DFT results

In3Te4 (R-3m) | optB86b-vdW | unit cell volume (hexagonal axes, Z = 3) 649.3 Å³